Simulation summary

## Co1 Pt5 Rh4 (#47)
r²SCAN + SOC results
Co orbital moment for magnetization along the b axis: 0.100 μB

## Sr2CoIr2 (Immm)
r²SCAN + SOC results
Co orbital moment for magnetization along the c axis: 0.090 μB

## Mn2 Rh1 Si1 (#119)
r²SCAN + SOC results
Rh orbital moment for magnetization along the b axis: 0.012 μB

## Co28 Ni1 (#217)
r²SCAN + SOC results
orbital moment μ_L of Ni for spins parallel to the a axis: 0.029 μB

## Cr1 Ti2 V3 (#166)
r²SCAN + SOC results
Ti orbital moment for magnetization along the c axis: -0.003 μB
V orbital moment for magnetization along the c axis: -0.008 μB
orbital moment μ_L of Ti for spins parallel to the a axis: -0.005 μB
orbital moment μ_L of V for spins parallel to the a axis: -0.007 μB

## Co1 Rh1 V1 Zn1 (#216)
r²SCAN + SOC results
Co orbital moment for magnetization along the c axis: 0.046 μB
orbital moment μ_L of Co for spins parallel to the a axis: 0.044 μB
orbital moment μ_L of Rh for spins parallel to the a axis: 0.006 μB

## Co6 La12 Pd1 (#204)
r²SCAN + SOC results
Co orbital moment for magnetization along the c axis: 0.040 μB
orbital moment μ_L of La for spins parallel to the a axis: -0.002 μB
orbital moment μ_L of Co for spins parallel to the a axis: 0.040 μB

## C1 Cr1 Ga1 Sc2 (#123)
r²SCAN + SOC results
orbital moment μ_L of Cr for spins parallel to the a axis: -0.019 μB

## Ca1 Ir2 Nb1 V1 (#119)
r²SCAN + SOC results
Nb orbital moment for magnetization along the c axis: -0.001 μB
V orbital moment for magnetization along the c axis: -0.018 μB
orbital moment μ_L of Nb for spins parallel to the a axis: -0.007 μB
orbital moment μ_L of V for spins parallel to the a axis: -0.012 μB

## Ni2 Pd6 Ti1 (#12)
r²SCAN + SOC results
Ti orbital moment for magnetization along the b axis: -0.002 μB
Ni orbital moment for magnetization along the b axis: 0.064 μB

## Mn3 Ru1 S6 (#148)
r²SCAN + SOC results
Ru orbital moment for magnetization along the c axis: -0.004 μB
S orbital moment for magnetization along the c axis: 0.002 μB
orbital moment μ_L of Ru for spins parallel to the a axis: 0.015 μB
orbital moment μ_L of S for spins parallel to the a axis: 0.002 μB

## Cr1 Fe4 Pt1 (#216)
r²SCAN + SOC results
orbital moment μ_L of Cr for spins parallel to the a axis: 0.015 μB
orbital moment μ_L of Fe for spins parallel to the a axis: 0.040 μB
orbital moment μ_L of Pt for spins parallel to the a axis: 0.083 μB